First-principles data

With HSE06, we obtain for CrBaO$_{4}$ (Pnma, no. 62) a calculated VBM–CBM gap of 4.55 eV. As measured, it has a band gap of 2.63 eV.